First-principles data

Calculations on amorphous Zr74B17Si9 with r2SCAN (remark: a learned potential made the glass) yield a vibrational entropy S_vib at 300 K of 3.81 k_B per atom and a zero-point vibrational energy of 38.5 meV/atom.
With r²SCAN+rVV10, we obtain for amorphous 34.6Al2O3-52.9HfO2-12.5La2O3 (mol%) (remark: a learned potential made the glass) a vibrational entropy S_vib at 300 K of 2.20 k_B per atom and a zero-point vibrational energy of 75.2 meV/atom.
With r2SCAN, we obtain for amorphous Co60Al19B14Si7 (remark: a learned potential made the glass) a vibrational entropy S_vib at 300 K of 2.91 k_B per atom and a zero-point vibrational energy of 50.2 meV/atom.
With r²SCAN+rVV10, we obtain for amorphous As5Se68Te27 (remark: a learned potential made the glass) a vibrational entropy S_vib at 300 K of 5.59 k_B per atom and a zero-point vibrational energy of 21.7 meV/atom.
Calculations on amorphous Fe74Zr13Si7Co6 with r2SCAN (remark: a learned potential made the glass; some cells are partly ordered) yield a vibrational entropy S_vib at 300 K of 3.63 k_B per atom and a zero-point vibrational energy of 36.4 meV/atom.
With r²SCAN+rVV10, we obtain for amorphous Ga17Se83 (remark: a learned potential made the glass) a vibrational entropy S_vib at 300 K of 5.08 k_B per atom and a zero-point vibrational energy of 25.8 meV/atom.
With r²SCAN+rVV10, we obtain for amorphous La0.8Mg0.12Sr0.08O1.278N0.082 (remark: a learned potential made the glass) a vibrational entropy S_vib at 300 K of 3.21 k_B per atom and a zero-point vibrational energy of 48.4 meV/atom.
Calculations on amorphous Co70B25W5 with r2SCAN (remark: a learned potential made the glass) yield a vibrational entropy S_vib at 300 K of 2.95 k_B per atom and a zero-point vibrational energy of 51.4 meV/atom.